Calculated properties

Calculations on Na15SnGe8P [Cmcm, orthorhombic] with DFT (r2SCAN) yield an energy offset between the first and second valence bands of 0.52 eV. With DFT (r2SCAN), we obtain for Li2NdTmSe4 [P2/m, monoclinic] an energy offset between the first and second valence bands of 0.06 eV. Calculations on Tl5TaS4Cl2 [Amm2] with r²SCAN+rVV10 yield an energy offset between the first and second valence bands of 0.61 eV. With r²SCAN+rVV10, we obtain for CsHoMgCl6 [P312, trigonal] an energy offset between the first and second valence bands of 0.00 eV. With DFT (r2SCAN), we obtain for Be3Al2Si6O18 [P6/mcc, hexagonal] an energy offset between the first and second valence bands of 0.00 eV. Calculations on BaAuTeF [P4/nmm, tetragonal] with r²SCAN+rVV10 yield an energy offset between the first and second valence bands of 0.00 eV. Calculations on Ta9O21(PO4) [I-4, tetragonal] with DFT (r2SCAN) yield an energy offset between the first and second valence bands of 0.00 eV. With r²SCAN+rVV10, we obtain for LiBaSbSe3 [Pbam] an energy offset between the first and second valence bands of 0.00 eV. Calculations on Sr6P2NBr3 [C2/m, monoclinic] with r²SCAN+rVV10 yield an energy offset between the first and second valence bands of 0.07 eV. With DFT (r2SCAN), we obtain for RbNaPbF6 [P312] an energy offset between the first and second valence bands of 0.00 eV. Calculations on C7H8N2O2 [P-1, triclinic] with r²SCAN+rVV10 yield an energy offset between the first and second valence bands of 0.03 eV. With DFT (r2SCAN), we obtain for Li3(N2H4)(BH4)3 [P21, monoclinic] an energy offset between the first and second valence bands of 0.04 eV.